Task: estimate the GGA-PBE result for Hf1 Mo4 Ti1 (F4̄3m).
Answer: conventional cell volume 421.4 Å³, number of atoms in the cell 24 and volume per atom 17.56 Å³

Task: estimate the r²SCAN result for Mg1 Ni4 Sn5 (C2/m).
Answer: conventional cell volume 356.6 Å³, number of atoms in the cell 20 and volume per atom 17.83 Å³

Task: estimate the r²SCAN result for In3 Mg9 Sr1 (C2/m).
Answer: conventional cell volume 636.0 Å³ and number of atoms in the cell 26

Task: estimate the PET-OMAD-S (machine-learned potential) result for Br6 Ca1 Pb1 Rb2 (Fm3̄m).
Answer: conventional cell volume (40 atoms) 1524 Å³

Q: What does GGA-PBEsol give for Br6 Hg1 In1 Na1 (P312)?
A: The conventional cell volume (9 atoms) is 274.9 Å³ and the volume per atom is 30.55 Å³.

Task: estimate the r²SCAN+D4 result for LaBiO2Te (I4mm).
Answer: conventional cell volume 210.7 Å³ and number of atoms in the cell 10

Task: estimate the LDA result for Ge3SiO8 (R-3).
Answer: conventional cell volume (hexagonal axes, 36 atoms) 295.1 Å³

Task: estimate the LDA result for Ag1 Ga1 Mg2 S4 (I4̄2m).
Answer: conventional cell volume (16 atoms) 338.7 Å³

Q: What does SevenNet-l3i5 (machine-learned potential) give for Ce1 F1 Se1 (P6₃/mmc)?
A: The conventional cell volume is 121.3 Å³ and the number of formula units Z is 2.

Q: What does r²SCAN give for Cr1 W8 (I4/mmm)?
A: The conventional cell volume (18 atoms) is 278.5 Å³ and the volume per atom is 15.47 Å³.

Task: estimate the r²SCAN+rVV10 result for As3 Co1 Mo2 (Immm).
Answer: conventional cell volume (12 atoms) 178.1 Å³

Task: estimate the r²SCAN result for Al3 Ce1 Pt2 (P6/mmm).
Answer: conventional cell volume (6 atoms) 107.1 Å³